Computed values

orthorhombic LiSrTa₂O₇H [Ama2] by r2SCAN → mean optical dielectric constant 4.04
tetragonal ordered Hg₀.₅Zn₀.₅Se [P4̄m2] by r2SCAN+rVV10 and r2SCAN → mean optical dielectric constant 9.16
orthorhombic TaSc₃O₇ [C222₁] by r2SCAN → mean optical dielectric constant 4.69